DFT results

| crystal | space group | case | theory | result |
|---|---|---|---|---|
| Hf4CO | I41md | - | DFT-r2SCAN | field gradient Vzz (C) -0.51 ×10²¹ V/m²; field gradient's asymmetry (C) 0.08; field gradient Vzz (O) 0.56 ×10²¹ V/m²; field gradient's asymmetry (O) 0.10; quadrupole coupling size (O) 0.346 MHz; highest NQR line (O) 0.103 MHz |
| La2Ir3Ge5(010) | #72 | outermost layer Ge, subsurface Ir | DFT-r2SCAN | tensile surface stress averaged over directions 1.4 N/m |
| TlPu2F8 | C2/m | - | r²SCAN+U | states at the Fermi level per eV per atom of its element (Tl 6s) 0.002; states at the Fermi level per eV per atom of its element (Tl 6p) 0.004; states at the Fermi level per eV per atom of its element (Pu 6d) 0.025; states at the Fermi level per eV per atom of its element (Pu 5f) 3.82; states at the Fermi level per eV per atom of its element (F 2p) 0.046 |
| ferroelectric lithium niobate(11-20) | #161 | outermost layer half a layer of O, subsurface half a layer of O and O, from the bulk band edges | DFT-r2SCAN | surface ionization energy 8.46 eV |
| HfTi7N8 | Fm-3m | - | DFT-r2SCAN | superconducting gap 2.0 meV; gap spread 35 %; London penetration depth 38 nm; coherence length 38 nm; Sommerfeld coefficient with phonon enhancement 28 mJ/(K² mol of formula units); states of both spins at Fermi level 0.41 per eV per atom |
| PaCl5 (protactinium pentachloride) | #15 | hole transport | HSE06 + SOC | Seebeck coefficient at 600 K (doping 1e+18 per cm³) 711 μV/K; Seebeck coefficient at 600 K (doping 1e+19 per cm³) 513 μV/K; Seebeck coefficient at 600 K (doping 1e+20 per cm³) 317 μV/K; Seebeck coefficient at 600 K (doping 1e+21 per cm³) 139 μV/K |
| Ca2Pd4AuSb3 | P-4m2 | - | DFT-r2SCAN | calculated band gap 0.00 eV |
| Ba2Ir7O18 | P-1 | - | DFT-r2SCAN | states at the Fermi level 0.35 per eV per atom |
| CrAu6Zn2 | #2 | - | DFT-r2SCAN | mean Bader basin volume (Cr) 11.4 Å³; mean Bader basin volume (Au) 19.0 Å³; mean Bader basin volume (Zn) 11.7 Å³ |
| MnSc6O12 | #148 | - | r²SCAN+U | effective density of valence states at 300 K 4.5e+20 per cm³; distance to the next valence band of its spin 0.00 eV; distance to the valence top of the other spin 0.03 eV |
| CaAgSbO4 | #82 | - | DFT-r2SCAN | elastic Debye temperature 120.8 K |
| CaIrIn2Al2 | #51 | - | DFT-r2SCAN | volume 20.6 Å³ per atom |